Measured properties

compound	Sommerfeld coefficient (lab-measured) [mJ/(mol K²)]
CePt2Sn2 (heavy fermion, approximate, low temperature)	3500
Pd17Se15 (polycrystal)	22.02
Lu1.2Mo6Se8 (R-3, Chevrel phase)	31
Mg2Si0.5Sn0.5 (1.9e+20 carriers per cm³, n-type, Sb-doped (y = 0.01))	0.36
Co	4.4
UPt3 (P63/mmc, MgCd3 type)	420
Pt (below 2 K)	6.5
Ce5Rh3 (from paramagnetic range above ordering, in 2 T field)	848